HSE06 predicts that Cs2NaSbO4 in I-4 (at a pressure of 1 GPa) has a lattice constant a of 6.433 Å, a lattice constant c of 8.277 Å, a density of 4.601 g/cm³, a mean distance to the nearest neighbour of 2.234 Å, a shortest distance from O to its first shell of neighbours of 1.885 Å and a longest distance from O to its first shell of neighbours of 1.885 Å. r2SCAN+rVV10 gives C(100) [Fd-3m] on top of SiGe(110) [F-43m] a shortest distance across of 1.81 Å. r2SCAN+U predicts that FeInTeO6 in P42nm (at 300 K) has a lattice thermal conductivity of 14 W/(m K), an isotopically pure lattice thermal conductivity of 14 W/(m K), a lattice thermal conductivity in 100 nm grains of 8.0 W/(m K), a lattice thermal diffusivity of 5.3 mm²/s, an isochoric heat capacity of 2.66 MJ/(m³ K) and a heat capacity weighted anharmonic linewidth percent of frequency of 1.3. r2SCAN+rVV10 with HSE06 band edges predicts that S on F's site in PNF2 in Cmc21 has a unpaired electrons (charge +1) of 0.00, a unpaired electrons (charge 0) of 1 and a unpaired electrons (charge -1) of 0.00. r²SCAN gives Bi2TeO6 in Cmce a hole mass (along b) of 1.5 m_e, a hole mass (along c) of 4.7 m_e and a hole mass (along a) of 5.5 m_e. PBEsol predicts that BaCuBi intermetallic in P-6m2 has a computed band gap of 0.00 eV. r²SCAN predicts that Ba2Au5Ga3 intermetallic in P-4m2 has a states at the Fermi level of 0.33 per eV per atom. r2SCAN + spin-orbit coupling predicts that electrons in the conduction band of hafnium disulfide in P2_1/m has a Seebeck coefficient at 600 K (doping 1e+18 per cm³) of -538 μV/K, a Seebeck coefficient at 600 K (doping 1e+19 per cm³) of -343 μV/K, a Seebeck coefficient at 600 K (doping 1e+20 per cm³) of -171 μV/K and a Seebeck coefficient at 600 K (doping 1e+21 per cm³) of -95 μV/K. r2SCAN+rVV10 predicts that PdSiSe3 in C2/m (T = 300 K) has a frequency below which heat is carried in 100 nm grains (50%) of 69 cm-1 and a frequency below which heat is carried in 100 nm grains (90%) of 132 cm-1. HSE06 + spin-orbit coupling predicts that electrons in the conduction band of 6H hexagonal perovskite Ba3SrTa2O9 has a Seebeck coefficient at 600 K (doping 1e+18 per cm³) of -654 μV/K, a Seebeck coefficient at 600 K (doping 1e+19 per cm³) of -457 μV/K, a Seebeck coefficient at 600 K (doping 1e+20 per cm³) of -270 μV/K and a Seebeck coefficient at 600 K (doping 1e+21 per cm³) of -131 μV/K. rVV10 gives carbon tetrafluoride phase II a lowest optical phonon at the zone centre (negative if imaginary) of 37.49 cm⁻¹. r²SCAN predicts that RuPd12Pt3 intermetallic in P4/mmm has a plasma frequency of 5.15 eV, a rms Fermi velocity of 3.48 ×10⁵ m/s, a resistivity times mean free path of 8.49 ×10⁻¹⁶ Ω m², a lowest plasma frequency of 4.68 eV, a highest plasma frequency of 5.38 eV and a resistivity times mean free path along best axis of 7.83 ×10⁻¹⁶ Ω m². r²SCAN predicts that cerium manganese silicide (CeMnSi2) in Cmcm has a density of 5.59 g/cm³, an energy above competing phases of -18 meV/atom, a cohesive energy of 4.79 eV/atom and a states at Fermi level of 0.70 per eV per atom. PET-OMat-S (machine-learned potential) predicts that delafossite InCuO2 in R-3m has a mean lattice thermal conductivity at 300 K of 19.24 W/(m K), a lattice thermal conductivity across the c axis at 300 K of 14.71 W/(m K), a lattice thermal conductivity along the c axis at 300 K of 28.32 W/(m K) and a mean lattice thermal conductivity at 300 K with a single isotope of each element of 19.58 W/(m K). LDA gives indium vanadate in Cmcm (uniaxial strain ∥ [100]: +1.6%) a computed band gap of 3.02 eV. r²SCAN gives scandium indium aluminum nitride (Sc2InAlN4) in P2/m a bulk modulus of 216 GPa. HSE06 predicts that palladium bismuth antimonide (PdBiSb) in P4/nmm has a computed band gap with spin-orbit coupling of 0.00 eV. r²SCAN predicts that CuAg5 in C2/m has an interband ε2 (3 eV) of 2.4 and an interband ε2 (5 eV) of 4.0. HSE06 + spin-orbit coupling gives sodium platinum carbide (Na2PtC2) in P-3m1 a undoped Seebeck coefficient (300 K) of -522 μV/K, a undoped Seebeck coefficient (600 K) of -234 μV/K and a undoped Seebeck coefficient (900 K) of -148 μV/K. r²SCAN predicts that IrAg2Zn8 in Immm has an elastic constant (C11) of 186 GPa, an elastic constant (C12) of 87.7 GPa, an elastic constant (C13) of 107 GPa, an elastic constant (C22) of 136 GPa, an elastic constant (C23) of 91.1 GPa and an elastic constant (C33) of 124 GPa. r²SCAN gives Ge4Te3Se in R3m a band gap's slope at 300 K of -0.11 meV/K, a band gap's zero point shift of -19 meV, a band gap's shift at 300 K of -43 meV, a band gap's change from 0 to 300 K of -24 meV and a mean electronic permittivity of 36.10. r2SCAN with HSE06 band edges gives a Si self-interstitial in calcium thiosilicate in Pnma (at the allowed chemical potentials that minimize its formation energy) a formation energy with Fermi level at valence band top (charge +4) of -2.32 eV, a formation energy with Fermi level at valence band top (charge +3) of -1.11 eV, a formation energy with Fermi level at valence band top (charge +2) of -0.76 eV, a formation energy with Fermi level at valence band top (charge +1) of 1.23 eV, a formation energy with Fermi level at valence band top (charge 0) of 3.21 eV and a formation energy with Fermi level at valence band top (charge -1) of 6.06 eV. HSE06 + spin-orbit coupling predicts that electrons in the conduction band of Ca6Si2NF in Fm-3m has a Seebeck coefficient at 300 K (doping 1e+18 per cm³) of -355 μV/K, a Seebeck coefficient at 300 K (doping 1e+19 per cm³) of -172 μV/K and a Seebeck coefficient at 300 K (doping 1e+20 per cm³) of -57 μV/K. r2SCAN+U+rVV10 gives Cs2CaCoCl6 in Fm-3m an energy above hull of 9 meV/atom and a density of 3.50 g/cm³.